Crystal, Space group, Theory, Result
BaPt, R3̄m, r2SCAN, unit cell volume (hexagonal axes) 459.5 Å³; number of formula units Z 6
YPd₅Al₄, P4/mmm, MACE-MPA-0 (machine-learned potential), volume of the unit cell (Z = 1) 157.4 Å³